Computed values

crystal  space group  method  ΔE<sub>hull</sub> [meV per atom]  atomization energy per atom [eV/atom]  density [g/cc]
CuK<sub>6</sub>O<sub>8</sub>Si<sub>2</sub>  No. 2  r²SCAN  0.0  4.60  2.78
BrF<sub>7</sub>Rb<sub>2</sub>  No. 15  r²SCAN  43  2.69  3.82